Task: estimate the r2SCAN result for AgIrO4 (space group #2).
Answer: silver electric field gradient (V_zz) -3.99 ×10²¹ V/m²

Task: estimate the r2SCAN result for Ti6AlGe3 (space group Cmcm).
Answer: aluminum electric field gradient (V_zz) -1.73 ×10²¹ V/m², EFG asymmetry (Al) 0.45, absolute value of eQV_zz/h at the aluminum nucleus 6.13 MHz and max. NQR freq. (Al) 1.77 MHz

Task: estimate the r2SCAN+U result for Ni2ScTaO6 (space group #146).
Answer: scandium electric field gradient (V_zz) 1.50 ×10²¹ V/m², EFG asymmetry (Sc) 0.00, absolute value of eQV_zz/h at the scandium nucleus 8.00 MHz, max. NQR freq. (Sc) 1.71 MHz, tantalum electric field gradient (V_zz) 7.74 ×10²¹ V/m² and EFG asymmetry (Ta) 0.00

Q: What does r2SCAN give for SrRhO2 (space group #63)?
A: The oxygen electric field gradient (V_zz) is -7.77 ×10²¹ V/m², the EFG asymmetry (O) is 0.27, the absolute value of eQV_zz/h at the oxygen nucleus is 4.81 MHz and the max. NQR freq. (O) is 1.42 MHz.

Task: estimate the r2SCAN result for BaLa2Ti3O10 (space group #63).
Answer: barium electric field gradient (V_zz) -17.9 ×10²¹ V/m², EFG asymmetry (Ba) 0.42, absolute value of eQV_zz/h at the barium nucleus 102 MHz and max. NQR freq. (Ba) 52.5 MHz

Q: What does r2SCAN give for RbNF6 (space group #148)?
A: The rubidium electric field gradient (V_zz) is -2.96 ×10²¹ V/m², the EFG asymmetry (Rb) is 0.00, the absolute value of eQV_zz/h at the rubidium nucleus is 9.57 MHz, the max. NQR freq. (Rb) is 4.78 MHz, the nitrogen electric field gradient (V_zz) is 0.00 ×10²¹ V/m² and the fluorine electric field gradient (V_zz) is 38.4 ×10²¹ V/m².

Q: What does r2SCAN+rVV10 give for BaMg5Bi4 (space group #164)?
A: The barium electric field gradient (V_zz) is -2.86 ×10²¹ V/m², the EFG asymmetry (Ba) is 0.00, the absolute value of eQV_zz/h at the barium nucleus is 16.3 MHz and the max. NQR freq. (Ba) is 8.16 MHz.

Task: estimate the r2SCAN+U result for FeIn2AlO6 (space group #146).
Answer: iron electric field gradient (V_zz) 1.66 ×10²¹ V/m², EFG asymmetry (Fe) 0.01, aluminum electric field gradient (V_zz) 0.37 ×10²¹ V/m², EFG asymmetry (Al) 0.01, absolute value of eQV_zz/h at the aluminum nucleus 1.32 MHz and max. NQR freq. (Al) 0.397 MHz